Calculated properties

Within r2SCAN+SOC, trigonal F6KNaSn in P312, No. 149 is found to have a cell volume V of 155.3 Å³ and a number of formula units Z of 1.
Within MACE-MPA-0 (machine-learned potential), hexagonal Y166 (YMn6Sn6) in P6/mmm, No. 191 is found to have a cell volume of 240.9 Å³, a number of atoms in the cell of 13 and a volume per atom of 18.53 Å³.
Within BEEF-vdW, cubic calcium hexaboride (CaB6) in Pm-3m, No. 221 is found to have a cell volume (Z = 1) of 71.54 Å³ and a volume per atom of 10.22 Å³.
Within r2SCAN-L, orthorhombic ordered Mg0.25Cd0.75TiBi in Amm2, No. 38 is found to have a conventional cell volume (24 atoms) of 552.7 Å³ and a volume per atom of 23.03 Å³.